compound; space group; case; functional; remark; result
Mg(0001) on TiSi(210) (FeB structure); -; -; r2SCAN+rVV10; -; "interface separation energy 1.66 J/m2; effective work of adhesion min(W_sep, 2γ_metal) 1.33 J/m2; contact angle (CA) 0 °; interface spacing 2.07 Å"
Ca5AgGa4; P4/mmm; -; r2SCAN; -; "volume-specific absorption cross-section σ_abs/V of a small sphere in H₂O (400–700 nm) 30 μm²/μm³; volume-specific absorption cross-section σ_abs/V of a small sphere in H₂O (700–1350 nm) 4.9 μm²/μm³"
Nb2MoO8; P1; missing niobium atom (VNb), site at 0.37 0.13 0.26, multiplicity 1, Wyckoff letter a; r2SCAN with HSE06 band edges; further charges may be stable; "charge-state transition level (+/0) referenced to the VBM 1.27 eV; donor ionization energy (+/0) 2.03 eV; acceptor ionization energy (0/-) 1.75 eV; charge-state transition level (0/-) under the CBM 1.54 eV; charge-state transition level (-/5-) referenced to the VBM 2.36 eV; charge-state transition level (-/5-) under the CBM 0.94 eV"
SrPtSb; I4_1md; -; r2SCAN+rVV10; -; "Sr 4d partial density of states at the Fermi level per eV per Sr atom 0.20; Pt 5d partial density of states at the Fermi level per eV per Pt atom 0.28; Sb 5s partial density of states at the Fermi level per eV per Sb atom 0.019; Sb 5p partial density of states at the Fermi level per eV per Sb atom 0.46"
TaFeCo; Imma; -; r2SCAN with spin–orbit coupling; -; spin magnetisation 0.94 T
F-43m YPtSb(110) on P21/c PrCuS2(001); -; -; r2SCAN+rVV10 with HSE06 band edges; 4f levels left out; "valence band offset Ev(film) − Ev(substrate) 1.77 eV; conduction band offset Ec(film) − Ec(substrate) 0.36 eV"
BaS3 (001) [P-42_1m] grown on RbBr (100) [Fm-3m]; -; -; r2SCAN+rVV10; -; "work of separation per unit area 0.175 J/m2; shortest nearest-neighbor distance across the interface 3.41 Å; interface dipole Δ 0.160 eV"
h-BN; P63/mmc; C on N's site next to a vacancy of B; r2SCAN; "C_N–v_B can rearrange into a lower defect; v_B can rearrange into a lower defect"; "pair binding energy for (C_N–V_B)⁻ formed from C_N⁰ + V_B⁻ (positive = bound) 1.21 eV; pair binding energy for (C_N–V_B)²⁻ formed from C_N⁻ + V_B⁻ (positive = bound) 0.15 eV"